Simulation summary

Compound; Space group; Case; Method; Remark; Result
Cu2Si; #166; -; optB88-vdW; -; electronic density of states near the Fermi level (within about 0.2 eV) 0.266 states/eV per atom
CuGe2As3; Cc; (001) surface; r²SCAN; on the CuGe2 side of (001), next to Ge; "DFT-r2SCAN reaction barrier for H2O dissociation from the adsorbed molecular precursor 0.79 eV; r2SCAN E_act for surface dissociation of H2O (gas-phase initial state) 0.47 eV; final-state energy for H2O dissociation onto adjacent sites (r2SCAN) -0.86 eV; energy of the H2O dissociation transition state with the r2SCAN functional 0.468 eV"
ZrPd6Sn; #123; -; HSE06; -; calculated bandgap energy 0.00 eV
La4Sb2AsS; #10; -; r2SCAN+rVV10; -; "unscreened plasma energy of the conduction electrons 3.12 eV; lowest plasmon frequency 0.90 eV; spectral width of the transmission window above the plasmon 0.19 eV; solar absorptance of an opaque sample 65 %; daylight transmittance of a 10 nm film 47 %; width of the hyperbolic frequency range 0.00 eV"
CuRuF6(1-11); #2; half a layer of F termination above 2 F and CuRu, from the bulk band edges; r²SCAN; -; surface electron affinity 6.86 eV
Bi4Ta2O11; #2; point defect Ta_Bi, atomic position 2i: 0.25, 0.87, 0.02; r2SCAN with HSE06 band edges; further charges may be stable; "E_ZPL (hole capture, initial charge +1) 3.02 eV; relaxation energy for hole capture in charge state +1 0.93 eV; average phonon energy for hole capture in charge state +1 48 meV; S (Huang–Rhys, lower bound) for h⁺ capture at q = +1 19.3; ΔE_b (classical, nonradiative hole capture, q = +1) 1.18 eV; emission peak energy for radiative hole capture in charge state +1 2.09 eV"
GaGeTe3; #36; -; r2SCAN+rVV10; -; "Im ε_inter at ħω = 3 eV 19; Im ε_inter at ħω = 5 eV 8.6"
AuSn; #11; -; r²SCAN; -; "average self-force constant of Au 63 N/m; average self-force constant of Sn 67 N/m"
RbPbAsO4; P21/m; -; G0W0 with spin-orbit coupling; -; calculated bandgap energy 5.16 eV
HfAu4Ga; #65; -; TASK; -; calculated bandgap energy 0.00 eV
Sc2CuAuC; #123; at a pressure of 4 GPa; PBEsol; -; min. optical phonon freq. at Γ (imag. as negative) 61.12 cm⁻¹
FePtO2; R-3m; -; r2SCAN+U; -; "average Fe Bader charge 1.89 e; average Pt Bader charge 0.48 e; average O Bader charge -1.18 e"
Zr2InAl; P4/mmm; -; PBEsol; -; "min. optical phonon freq. at Γ (imag. as negative) 103.0 cm⁻¹; phonon resistivity ρ_ph perpendicular to c at T = 300 K 16.65 uOhm cm; phonon-limited electrical resistivity ρ_c at 300 K 64.70 uOhm cm; electron-phonon coupling strength λ 0.446; 300 K electron mean free path 5.842 nm"
HgGa4Sb4Te; R3m; Sb vacancy, site 3a at 0 0 0.05, in the growth that favours it most; r2SCAN+rVV10 with HSE06 band edges; further charges may be stable; midgap formation energy 1.56 eV
Pd7Li; Fm-3m; -; r²SCAN; -; electronic density of states near the Fermi level (within about 0.2 eV) 1.425 states/eV per atom
UNi2Al3; #191; -; r²SCAN; "not the ground state; doubtful; without LO-TO splitting"; highest Γ-point phonon frequency 505 cm⁻¹
NiCr2S4; C2/m; -; r²SCAN; -; electron band mass 1.60 m₀
PdTeSe; #156; superlattice, 3/3 stacking; HSEsol; -; electronic density of states near the Fermi level (within about 0.4 eV) 0.387 states/eV per atom
Na2CeCrF8; #2; -; r2SCAN+U; has imaginary modes; "minimum phonon frequency (negative if imaginary) -18 cm⁻¹; phonon cutoff frequency 611 cm⁻¹; highest longitudinal-optic mode frequency at the Brillouin zone centre 611 cm⁻¹"
MgPb2Hg2Te5; #44; -; PBEsol; -; formation energy -0.23 eV/atom
K2MgPuO6; Fm-3m; -; r²SCAN; -; "V_zz at the K nucleus 0.00 ×10²¹ V/m²; V_zz at the Mg nucleus 0.00 ×10²¹ V/m²; V_zz at the Pu nucleus 0.00 ×10²¹ V/m²; V_zz at the O nucleus 5.56 ×10²¹ V/m²; O quadrupolar asymmetry parameter η_Q 0.00; O quadrupolar coupling magnitude 3.44 MHz"
AgMgInTe3; #8; -; HSE06; -; calculated bandgap energy 1.24 eV
Tl3BiCl6(001); #84; 2 Cl termination above Tl3BiCl2, from the bulk band edges; r2SCAN+rVV10; -; surface electron affinity 3.91 eV
ScOs4B4; #142; -; PBEsol; -; total magnetic moment per atom 0.00 μB/atom
BaHfN2(001)/BaH2(001) interface; -; -; r2SCAN+rVV10 with HSE06 band edges; -; valence band lineup (BaHfN2 measured from BaH2) 1.62 eV
Li2Ni3F8; C2/m; -; HSE06; -; calculated bandgap energy 6.06 eV
In2GaPSb2; #156; -; PET-OMat-S (machine-learned potential); -; "c44 19.87 GPa; Poisson's ratio (Voigt–Reuss–Hill average) 0.277; calculated Vickers hardness (empirical relation) 3.479 GPa; polycrystalline longitudinal elastic wave velocity v_l 3.813 km/s; S-wave velocity of the polycrystalline material 2.119 km/s; elastic Debye temperature θ_D 223.8 K"
Sc5FeCu4; #123; -; r2SCAN+SOC; -; orbital magnetic moment of iron with spins along the a axis 0.057 Bohr magnetons
Mg2Si2AsP3; C2; V on Mg's site; r2SCAN with HSE06 band edges; -; "trap level E_t − E_v (0/+1) 0.98 eV; donor ionization energy (0/+1) 0.96 eV"
HoMg(110)/CoSi2(110); -; -; r2SCAN+rVV10; -; "work of separation per unit area 3.88 J m-2; shortest interfacial contact distance 2.66 Å; ΔΦ (HoMg relative to CoSi2) -1.24 eV"
TiCoIrGa; #216; Mössbauer signal from 193Ir nuclei; r²SCAN; -; Ir isomer shift δ (vs. Ir metal) 0.82 mm/s
HgB2C8N8; #164; -; LDA; doubtful; m_h* (harmonic average over directions) 5.222 m₀